Calculated properties

Al2CaC2 [P-3m1] by r2SCAN+SOC (remark: The undoped crystal's own electrons and holes change the coefficient by 10 μV/K or more up to 10¹⁸ per cm³ at 900 K, and the second set's often at heavier doping and lower temperature too. Those values hang on the gap, and on giving electrons and holes the same relaxation time. r2SCAN usually makes a gap too narrow. HSE06 gives these bands a gap of 1.59 eV) => intrinsic thermopower at 600 K with a scattering rate proportional to the density of states -655 μV/K, intrinsic thermopower at 900 K with a scattering rate proportional to the density of states -514 μV/K
Sc4ZrN4 [I4/m], neutral N vacancy, N-rich by r2SCAN => formation energy 4.72 eV
La4As3 [I-43d] by r2SCAN+rVV10 => imaginary part of the interband dielectric function at 0.5 eV 39, imaginary part of the interband dielectric function at 0.75 eV 19, imaginary part of the interband dielectric function at 1 eV 19, imaginary part of the interband dielectric function at 1.25 eV 17, imaginary part of the interband dielectric function at 1.5 eV 13, imaginary part of the interband dielectric function at 2 eV 7.0
trichromium silicide [Fm-3m], uniaxial strain ∥ [001]: +1.6%, transverse dimensions constant by r2SCAN-L (remark: doubtful) => near-Fermi-level density of states (DOS, window half-width ≈ 0.2 eV) 0.518 states/eV per atom, average vF 2.657 10⁵ m/s, degree of spin polarisation around EF -88.21 %, highest spin magnetic moment among all atomic sites 1.671 Bohr magnetons, E_strained − E_unstrained 1.960 meV atom⁻¹, uniaxial stress (tension positive) 4.731 GPa